Calculations on La3As2Te [P-3m1, No. 164] with PBEsol+SOC yield an electron–phonon mass-enhancement parameter λ of 0.16, a partial λ of the lowest three phonon branches relative to λ_tot of 11 %, a superconducting critical temperature T_c of 0.00 K, a superconducting critical temperature T_c (anisotropic calculation) of 0.00 K, an electronic specific heat coefficient γ including electron-phonon enhancement of 4.6 mJ/(K² mol of formula units) and a N_↑(E_F) + N_↓(E_F) of 0.28 per eV per atom.
Calculations on Kr [Fm-3m, No. 225] (at 8 GPa) with BEEF-vdW yield a median energy of optical transitions of 12.86 eV.